DFT results

* Pt$_3$K$_6$Ge$_2$C$_{16}$N$_{18}$ (space group P1), close pair: HSE06 shortest Ge–Ge distance 3.390 angstrom